Calculated properties

Ge→Te substitution at the NiGe(010)/Ge(001) junction interface (1.55×10¹⁴ atoms/cm²) was studied in r²SCAN (remark: the Fermi level reaches a band edge; a lone dopant may differ; an idealized interface; this method failed its lab check), where its electron Schottky barrier height equals 0.07 eV and its hole Schottky barrier height equals 0.29 eV.